Computed values

HSE gives a Mg-on-Hg antisite defect in Mg2HgS3 (space group Fdd2) a (+2/0) CTL above the VBM of 0.13 eV and a (+2/0) CTL below the CBM of 2.62 eV.

GAM predicts that FePtPd3Cu3 (space group Pmm2) has a magnetic moment of 0.52 μ_B/atom.